1. YSc6InN8 (yttrium scandium indium nitride) (C2/m): PET-OMat-S (machine-learned potential) cell volume 388.7 Å³, number of formula units Z 2
2. ZnTaVO6 (zinc tantalum vanadium oxide) (Cm): r2SCAN meta-GGA unit cell volume (18 atoms) 209.6 Å³
3. intermetallic Sc3AuIn2 (P4/mmm): TPSS unit cell volume 127.5 Å³, number of atoms in the cell 6
4. Co3GeNb3Si2 (P-62m): GGA-PBE unit cell volume (9 atoms) 124.6 Å³
5. Al3NSb2 (P3m1): MACE-MPA-0 (machine-learned potential) (remark: doubtful: it relaxed to a cell whose proportions differ from the given one's by over 8%) volume of the unit cell (Z = 1) 130.0 Å³
6. Al3GaPSb3 (Pm): r2SCAN meta-GGA unit cell volume 433.5 Å³, number of atoms in the cell 16, volume per atom 27.09 Å³
7. AgKH2 (silver potassium hydride) (R3m): MACE-MPA-0+D3(BJ) (machine-learned potential) unit cell volume (hexagonal axes, 12 atoms) 170.0 Å³
8. intermetallic CaMg2Cu2 (C2/m): r2SCAN meta-GGA cell volume 212.8 Å³, number of atoms in the cell 10